First-principles data

AgGaAl$_{4}$S$_{8}$ in P-42m, conduction electrons by HSE06 with spin–orbit coupling -> 900 K Seebeck coefficient when doped to 1e+18 carriers per cubic centimeter -683 μV/K, 900 K Seebeck coefficient when doped to 1e+19 carriers per cubic centimeter -486 μV/K, 900 K Seebeck coefficient when doped to 1e+20 carriers per cubic centimeter -299 μV/K, 900 K Seebeck coefficient when doped to 1e+21 carriers per cubic centimeter -141 μV/K
hexagonal NdGa$_{2}$ (0001)/cubic gallium antimonide (111)B stack, fit 4 by r2SCAN+rVV10 -> shortest distance across the interface 3.14 angstrom, dipole-induced potential shift at the interface -1.74 eV
Cs$_{2}$P$_{3}$Se$_{6}$ in P2$_{1}$/c by r2SCAN+rVV10 -> formation energy relative to the convex hull 0.0 meV atom⁻¹, cohesive energy E$_{c}$ 3.21 eV/atom, volumetric mass density 3.95 g/cm^3
Cr$_{2}$Ir$_{3}$Zn in P4/mmm by r²SCAN -> volume-normalized absorption cross section of a small nanosphere in water (400–700 nm) 9.6 μm²/μm³, volume-normalized absorption cross section of a small nanosphere in water (700–1350 nm) 3.5 μm²/μm³
SbTaO$_{4}$ in Cmc2$_{1}$ by r2SCAN+D3(BJ)-ATM -> electron band mass 1.35 m0
Ba$_{2}$LaTaO$_{6}$ in C2/m, V$_{\mathrm{Ba}}$, at the chemical potential limit most favorable to the defect by r2SCAN with HSE06 band edges (remark: further charges may be stable) -> formation energy with the Fermi level at midgap 0.15 eV
monolayer molybdenum disulfide in contact with antimony (01-12) by r2SCAN+rVV10 -> work of adhesion W$_{adh}$ for rigid separation 0.357 J/m², height of the monolayer above the substrate surface 3.344 angstrom, contact work function 4.182 eV, VL shift on addition of the two-dimensional layer 0.359 eV
BiGeTe3 in C2/m, electrons by HSE06 with spin–orbit coupling -> 300 K Seebeck coefficient when doped to 1e+18 carriers per cubic centimeter -8 μV/K, 300 K Seebeck coefficient when doped to 1e+19 carriers per cubic centimeter -44 μV/K, 300 K Seebeck coefficient when doped to 1e+20 carriers per cubic centimeter -114 μV/K, 300 K Seebeck coefficient when doped to 1e+21 carriers per cubic centimeter -17 μV/K
CaRhBi$_{2}$ in P4/nmm by r2SCAN+rVV10 -> reflectivity (450 nm) 46 %, reflectivity (550 nm) 65 %, reflectivity (633 nm) 65 %, reflectivity (650 nm) 64 %
Ba$_{3}$V$_{2}$O$_{7}$ in I4/mmm by HSE06 -> calculated VBM–CBM gap 1.23 eV
full-Heusler TiMnRh$_{2}$ by r²SCAN -> Ti 3d PDOS per atom integrated over occupied states 2.7, band center ε_3d − E$_{F}$ of occupied Ti states -2.92 eV, Mn 3d PDOS per atom integrated over occupied states 5.5, band center ε_3d − E$_{F}$ of occupied Mn states -3.20 eV, Rh 4d PDOS per atom integrated over occupied states 8.4, band center ε_4d − E$_{F}$ of occupied Rh states -3.34 eV
Y$_{4}$C$_{2}$F in Imma by r²SCAN -> volume-normalized absorption cross section of a small nanosphere in water (400–700 nm) 17 μm²/μm³, volume-normalized absorption cross section of a small nanosphere in water (700–1350 nm) 10 μm²/μm³
CaSnB in P-6m2 by r²SCAN -> V$_{zz}$(Ca) 1.08 ×10²¹ V/m², Ca quadrupolar asymmetry parameter η$_{Q}$ 0.00, magnitude of e²qQ/h at the Ca site 1.06 MHz, highest NQR transition frequency for Ca 0.228 MHz, V$_{zz}$(B) -0.08 ×10²¹ V/m², B quadrupolar asymmetry parameter η$_{Q}$ 0.00
Pd$_{6}$Cu$_{2}$Ge in C2/m by r²SCAN -> volume 14.2 A^3/atom
In3BP2As2 in Cmm2 by PET-OMat-S (machine-learned potential) -> Debye temperature (elastic) 299.4 K
MgCuAgGa in F-43m by r²SCAN -> average Bader volume of Mg 5.6 Å^3, average Bader volume of Cu 17.4 Å^3, average Bader volume of Ag 21.4 Å^3, average Bader volume of Ga 17.3 Å^3